Computed values

Lu4Ti3O12 in P-1 was studied in r2SCAN, where its unit-cell volume equals 222.1 Å³, its number of atoms in the cell equals 19 and its volume per atom equals 11.69 Å³.

orthorhombic RhOF in Pmmn was studied in r2SCAN+D4, where its conventional cell volume (Z = 2) equals 68.82 Å³.

Within rigid-ion Morse (force field), orthorhombic ordered Ge0.5Sn0.5O2 in Cmmm is found to have a cell volume (12 atoms) of 127.6 Å³.

Within r2SCAN, orthorhombic Hg2BeS3 in Imm2 is found to have a cell volume V of 256.8 Å³ and a number of atoms in the cell of 12.

Within r2SCAN+D4, orthorhombic SiHBr3 in P2_12_12_1 is found to have a volume of the unit cell (20 atoms) of 578.8 Å³.

hexagonal KH3PO4F in P6_3 was studied in r2SCAN+rVV10, where its unit cell volume equals 211.6 Å³ and its number of atoms in the cell equals 20.

Within r2SCANh, orthorhombic zinc tantalate is found to have a cell volume V (Z = 4) of 405.0 Å³.

Within PBE, tetragonal Ni2PtFe in P4mm is found to have a unit cell volume of 49.94 Å³ and a number of formula units Z of 1.

Within PET-OMat-S (machine-learned potential), monoclinic Sn2CdZnCu4S8 in C2 is found to have a volume of the conventional unit cell of 672.8 Å³ and a number of formula units Z of 2.

monoclinic Nb2S3 in P2_1/m was studied in r2SCAN+rVV10, where its conventional cell volume (Z = 2) equals 179.2 Å³ and its volume per atom equals 17.92 Å³.

CrB2 in P63/mmc was studied in r2SCAN, where its cell volume equals 48.24 Å³ and its number of atoms in the cell equals 6.

hexagonal V2NbB6 in P6/mmm was studied in WC, where its volume of the conventional unit cell (Z = 1) equals 74.26 Å³.

Within PBEsol, tetragonal Ag6CaSb2 in P4/mmm is found to have a volume of the conventional unit cell (9 atoms) of 186.6 Å³.

Within r2SCAN, rhombohedral Mg5SrN4 in R3m is found to have a volume of the conventional unit cell (hexagonal axes) of 406.2 Å³ and a number of formula units Z of 3.

Gd3ONS2 in C2/m was studied in r2SCAN, where its unit cell volume (28 atoms) equals 562.5 Å³.

Within r2SCAN, orthorhombic FeMn3 in Immm is found to have a unit cell volume of 100.6 Å³ and a number of formula units Z of 2.

Within PBE, trigonal ordered In0.375Ga0.375Al0.25N in P3m1 is found to have a unit cell volume of 208.6 Å³ and a number of atoms in the cell of 16.

hexagonal SnAl5Sr2Ba3 in P-6m2 was studied in r2SCAN, where its unit-cell volume equals 342.6 Å³, its number of formula units Z equals 1 and its volume per atom equals 31.15 Å³.

Within SevenNet-0 (machine-learned potential), L12 GaPt3 in Pm-3m is found to have a cell volume V of 61.45 Å³ and a number of atoms in the cell of 4.

orthorhombic Hf4C3S in Cmmm was studied in MACE-MPA-0 (machine-learned potential), where its volume of the unit cell equals 218.0 Å³ and its number of formula units Z equals 2.

Within SevenNet-l3i5 (machine-learned potential), cubic NbPbO3 in Pm-3m is found to have a unit cell volume (Z = 1) of 69.75 Å³.

Within r2SCAN, orthorhombic Zr2GaSbO8 in Immm is found to have a volume of the conventional unit cell of 285.1 Å³, a number of formula units Z of 2 and a volume per atom of 11.88 Å³.

Within r2SCAN, rhombohedral WSc6O12 in R-3 is found to have a unit cell volume (hexagonal axes) of 645.8 Å³ and a number of formula units Z of 3.

Within r2SCAN+D3(BJ), rhombohedral La2S2Te in R3m is found to have a unit-cell volume (hexagonal axes) of 479.4 Å³ and a number of formula units Z of 3.